Simulation summary

[hybrid DFT (HSE06)] TiPt3 intermetallic (I4/mmm): formation energy = -1.0 eV atom⁻¹
[DFT (r2SCAN)] titanium copper gold silicide (Ti2CuAuSi2) (Immm): formation energy = -0.5 eV atom⁻¹
[DFT (r2SCAN)] La12MgCo6 (Im-3): formation energy = 0.0 eV atom⁻¹
[DFT (r2SCAN)] plutonium boride (PuB6) (Pm-3m): formation energy = -0.5 eV atom⁻¹
[SCAN] CrVO4-type GaO4P (remark: doubtful: it includes the strain energy of another functional's geometry): formation energy = -2.3 eV atom⁻¹ [experimental value: GaO4P (trigonal, P3121): formation enthalpy = -1413 kJ/mol, or -2.441 eV/atom]
[DFT (r2SCAN)] AsCTa3 (Cmcm): formation energy = -0.6 eV atom⁻¹
[hybrid DFT (HSE06)] Ir3RhAl4 intermetallic (I4/mmm) (remark: doubtful: it includes the strain energy of another functional's geometry): formation energy = -1.2 eV atom⁻¹
[DFT (r2SCAN)] titanium gallium carbide (Ti4GaC2) (Cmcm): formation energy = -0.8 eV atom⁻¹
[DFT (r2SCAN)] EuRhIn2 intermetallic (Cmcm): formation energy = -0.7 eV atom⁻¹
[hybrid DFT (HSE06)] Al5N3PBi (R3m) (remark: doubtful: it includes the strain energy of another functional's geometry): formation energy = -0.7 eV atom⁻¹
[DFT (r2SCAN)] Mg6ZnGa2 intermetallic (C2/m): formation energy = -0.1 eV atom⁻¹
[DFT (r2SCAN)] Ta2PtSn3 intermetallic (Cmcm): formation energy = -0.1 eV atom⁻¹